{"formula": "CoPt3Ni4", "sg": "#123", "xc": "PBEsol+DMFT", "electronic heat capacity coefficient γ [mJ/(mol K²)]": 89.28}